r2SCAN+rVV10 with HSE06 band edges gives a vacancy on the strontium sublattice in Au2S2Sr [No. 141] (remark: further charges may be stable) a (−/0) defect level above the top of the valence band of 0.05 eV, a (−/0) defect level below the bottom of the conduction band of 2.37 eV, a (2−/−) defect level above the top of the valence band of 0.21 eV and a (2−/−) defect level below the bottom of the conduction band of 2.22 eV.
r2SCAN with HSE06 band edges gives interstitial O in Mg2Ti3O8 [P63mc] (remark: further charges may be stable) a (2−/0) defect level above the top of the valence band of 2.63 eV and a (2−/0) defect level below the bottom of the conduction band of 1.76 eV.
r2SCAN+rVV10 with HSE06 band edges predicts that a vacancy on the tellurium sublattice in BiSb3Te6 [No. 166] (18h site at (0.16, 0.84, 0.12)) (remark: further charges may be stable) has a (2−/2+) defect level above the top of the valence band of 0.15 eV and a (2−/2+) defect level below the bottom of the conduction band of 0.37 eV.
DD-RSH-CAM gives interstitial hydrogen in α-As2BaZn2 [No. 62] a (−/+) defect level above the top of the valence band of 0.40 eV and a (−/+) defect level below the bottom of the conduction band of 0.35 eV.
DFT-HSE06 gives Ba vacancy in Cs2Ba3Cu2Sb2S10 [C2/m] (site 2a at 0 0 0) a (3−/2−) defect level above the top of the valence band of 2.19 eV and a (3−/2−) defect level below the bottom of the conduction band of 0.23 eV.
r2SCAN with HSE06 band edges gives Ge on Sb's site in PtSiSb [Pbca] a (−/0) defect level above the top of the valence band of 0.00 eV and a (−/0) defect level below the bottom of the conduction band of 0.38 eV.
DFT-r2SCAN predicts that a tellurium-on-silicon substitution in amorphous Si4N2O5 (site-averaged) (remark: the same calculation in HSE06 failed its lab check in oxides; a learned potential made the glass) has a (+/2+) defect level above the top of the valence band of -1.03 eV, a (0/+) defect level above the top of the valence band of -0.04 eV and a (−/0) defect level above the top of the valence band of 3.08 eV.
DD-RSH-CAM predicts that a native sulfur interstitial in sodalite-type Mg4N12P6S has a (−/0) defect level above the top of the valence band of 5.44 eV, a (−/0) defect level below the bottom of the conduction band of 2.13 eV, a (2−/−) defect level above the top of the valence band of 5.80 eV and a (2−/−) defect level below the bottom of the conduction band of 1.76 eV.